When Co6PdMn (space group P-6m2, No. 187) is calculated with PBEsol, the E_f is 0.11 eV per atom.
We ran r2SCAN+rVV10 on C20H14ClNO2 (space group P-1, No. 2) and found that its E_f is -0.08 eV per atom.
When Sc5HfIn4 (space group P4/mmm) is calculated with r2SCAN, the E_f is -0.44 eV per atom.
When ordered LiInTe1.5S0.5 (space group C2, No. 5) is calculated with PBEsol, the E_f is -0.66 eV per atom.